Computed values

V2SiC [P63/mmc] by r2SCAN → theoretical band gap 0.0 eV
Rb2HgSe2 [Ibam] by r2SCAN+rVV10 → electron mass (along c) 0.25 m_e, electron mass (along a) 0.30 m_e, electron mass (along b) 0.32 m_e
ordered Mg0.375Cd0.375Zn0.25O [Amm2], neutral Zn(Cd) defect (site 1 of 2), 32-atom supercell by r2SCAN → mean outward shift of the defect site's first shell of neighbours -0.088 Å, largest shift of a host atom 0.116 Å
PbBiO2F [P21/m], neutral O vacancy (next to 3 Bi and 1 Pb), 30-atom cell by HSE06 → theoretical widest gap near the Fermi level 1.752 eV, theoretical gap between filled and empty levels 1.752 eV
Ni4Bi2Sb2AsP3 [P1] by PBEsol → theoretical band gap 0.0 eV
Li2PtI6 [R-3] by r2SCAN+SOC → r2SCAN gap with the coupling 0.98 eV
K2AuBi [Cmcm] by r2SCAN+rVV10 → isochoric specific heat at 298 K 0.203 J/(g K)
junction between Cd0.8125Mg0.1875S0.8125Te0.1875 and In0.5Ga0.5As0.625Sb0.375, pseudomorphic on InAs(110) by HSE06+SOC → hole barrier from the first layer into the second -1.271 eV, theoretical first layer's gap 1.690 eV, theoretical second layer's gap 0.213 eV
CdFeCl4 [I-4] by r2SCAN+U+rVV10 → mean electron mass 1.40 electron masses
MnNi5 [Cmmm], (151) surface by r2SCAN → work function 4.5 eV
ZrTi2Te6 [P-31m] by rVV10 → lowest optical phonon at the zone centre (negative if imaginary) 70.77 cm⁻¹
LaFeGeN [P4/nmm] by r2SCAN → states at the Fermi level 0.33 per eV per atom
YMg3Zn8 [P3m1] by r2SCAN → electrons per atom (filled shells, Y 4d) 3.1, band centre from the Fermi level (filled shells, Y 4d) -2.17 eV, electrons per atom (filled shells, Zn 3d) 10, band centre from the Fermi level (filled shells, Zn 3d) -7.72 eV
ScInS3 [Cmc21], vanadium substitutional on Sc by r2SCAN+rVV10 with HSE06 band edges → transition level above valence band (+1/0) 0.29 eV, transition level below conduction band (+1/0) 2.38 eV, transition level above valence band (0/-1) 1.46 eV, transition level below conduction band (0/-1) 1.21 eV
AgCuHgGeS4 [I-4] by HSE06 → theoretical least direct gap 1.04 eV, theoretical band gap with spin-orbit coupling 1.03 eV, theoretical least direct gap with spin-orbit coupling 1.03 eV
Y7Ni3 [P63mc] by r2SCAN → field gradient Vzz (Ni) 6.48 ×10²¹ V/m², field gradient's asymmetry (Ni) 0.16, quadrupole coupling size (Ni) 25.4 MHz, highest NQR line (Ni) 12.8 MHz